DFT results

| crystal | symmetry | case | functional | remark | result |
|---|---|---|---|---|---|
| LaZnIn$_4$ | P2$_1$/m, no. 11 | - | r²SCAN | - | mean Bader charge (La) 1.36 e; mean Bader charge (Zn) -0.28 e; mean Bader charge (In) -0.27 e |
| Ba$_3$SrCa$_3$ | P6/mmm, no. 191 | - | r²SCAN | - | theoretical band gap 0.00 eV |
| ordered HgS$_{0.5}$Se$_{0.5}$ | I$\bar{4}$2d, no. 122 | - | PBEsol | - | lowest optical phonon at the zone centre (negative if imaginary) 20.28 cm⁻¹ |
| NaAl$_3$Si$_3$O$_{11}$ | Cc, no. 9 | - | r²SCAN | - | volume 12.9 Å³/atom |
| TlAlPAs | R3m | - | AM05 | doubtful: the gap is so narrow that the bands may be crossed or inverted | theoretical band gap 0.14 eV |
| ordered In$_{0.125}$Al$_{0.875}$N | Cm, no. 8 | N on the Al site, 4b site (0.34, 0.25, 0.18), in equilibrium with the compound's decomposition products | r²SCAN with HSE06 band edges | further charges may be stable | formation energy with Fermi level at valence band top (charge +2) 3.88 eV; formation energy with Fermi level at valence band top (charge +1) 4.91 eV; formation energy with Fermi level at valence band top (charge 0) 6.55 eV; formation energy with Fermi level at valence band top (charge -1) 9.16 eV; formation energy with Fermi level at valence band top (charge -2) 13.16 eV |
| Ba(IO$_3$)$_2$ | C2/c, no. 15 | at a temperature of 300 K | r²SCAN | - | lattice thermal conductivity within one 100 nm grain (a) 1.2 W/(m K); lattice thermal conductivity within one 100 nm grain (b) 0.68 W/(m K); lattice thermal conductivity within one 100 nm grain (c) 1.3 W/(m K) |
| monoclinic LuNbO$_4$(110)/orthorhombic CaBr$_2$(110) interface | - | - | r²SCAN+rVV10 with HSE06 band edges | - | valence offset (film less substrate) -0.338 eV; conduction offset (film less substrate) -1.02 eV |
| HfAgGa2 | P4/mmm | - | r²SCAN | - | mean Bader charge (Hf) 1.42 e; mean Bader charge (Ag) -0.62 e; mean Bader charge (Ga) -0.40 e |
| SrY$_2$S$_4$ | Pnma, no. 62 | - | r²SCAN | - | field gradient Vzz (Sr) -0.147 ×10²¹ V/m²; field gradient's asymmetry (Sr) 0.43; quadrupole coupling size (Sr) 1.09 MHz; highest NQR line (Sr) 0.178 MHz |
| DyMoO4Cl | C2/m | Dy on Mo's site, in the growth that favours it most | r²SCAN with HSE06 band edges | further charges may be stable | formation energy with Fermi level in mid gap 6.43 eV |
| Bi$_3$Te$_2$Se$_2$ | C2/m, no. 12 | - | r²SCAN+rVV10 | - | plasma frequency 2.78 eV; rms Fermi velocity 5.34 ×10⁵ m/s; resistivity times mean free path 36.0 ×10⁻¹⁶ Ω m²; lowest plasma frequency 1.58 eV; highest plasma frequency 3.38 eV; resistivity times mean free path along best axis 25.3 ×10⁻¹⁶ Ω m² |